Computed values

We ran DFT-r2SCAN on Zr$_{2}$GeSnO$_{8}$ in I$\bar{4}$ and found that its cell volume is 263.9 Å³, its number of formula units Z is 2 and its volume per atom is 11.00 Å³.